Formula	Space group	Functional	Result
Cd3HgS4	R3m	DFT-PBEsol	unit cell volume (hexagonal axes) 596.6 Å³; number of formula units Z 3
1T-tantalum diselenide	-	r2SCAN+rVV10	volume of the unit cell (Z = 1) 66.78 Å³; volume per atom 22.26 Å³
GaZnZr2	P4/mmm	DFT-r2SCAN	cell volume V 73.92 Å³; number of atoms in the cell 4
V5Si3	I4/mcm	DFT-r2SCAN	unit cell volume 410.6 Å³; number of atoms in the cell 32